Simulation summary

Crystal, Space group, Method, Result, lab value
SrP6, Pm-3m, GGA-PBEsol, density of states within about 0.2 eV of the Fermi level 0.359 states/eV per atom; elastic constant C11 50.47 GPa; elastic constant C12 32.00 GPa; elastic constant C44 -14.85 GPa, -
NbPt6Zn, P4/mmm, rMGGAC, density of states within about 0.2 eV of the Fermi level 0.467 states/eV per atom, -
β-gallium nitride, -, PBEsol+D3, calculated smallest direct gap 1.607 eV, band gap = 3.27 eV (sphalerite)
Ta3V8Ir, R3m, r2SCAN meta-GGA, nearest neighbours (V–V) 2.44 Å; nearest neighbours (Ta–V) 2.88 Å; nearest neighbours (V–Ir) 2.89 Å, -